Computed values

tetragonal C4Hf4Nb (I4/m) / r2SCAN+DMFT at 600 K with a fixed double counting / relative DMFT spectral weight of the magnetic ions at the poorer gap edge (taken as 0 for no gap or a gap set by a wide band) 0.00 %
Ba2ZnS3 (Pnma), (001) surface, ending in Ba over S / r2SCAN+rVV10 / Ba surface-atom displacement along the outward normal, referenced to the slab center -0.41 Å
tetragonal Hf4NiP (P4/mcc) / r2SCAN / Re ε_r at 633 nm wavelength -0.22 / imaginary relative permittivity (2nk) at 633 nm 20
trigonal I6MnSbTl (P312) / HSE06 / calculated energy gap 2.62 eV